DFT results

AlCuTi<sub>4</sub>C<sub>2</sub> in P-6m2, no. 187 | DFT (r2SCAN) | energy above hull: 95 meV/atom | cohesive energy: 5.80 eV/atom | states at Fermi level: 0.52 per eV per atom | unenhanced Sommerfeld coefficient: 9.84 mJ/(mol K²) | density: 4.74 g/cm³
InAuAgPd in I-4m2, no. 119 | DFT (r2SCAN) | energy above hull: 33 meV/atom | cohesive energy: 3.49 eV/atom | states at Fermi level: 0.35 per eV per atom | unenhanced Sommerfeld coefficient: 3.28 mJ/(mol K²) | density: 12.55 g/cm³ | formation energy with spin-orbit coupling: -0.295 eV/atom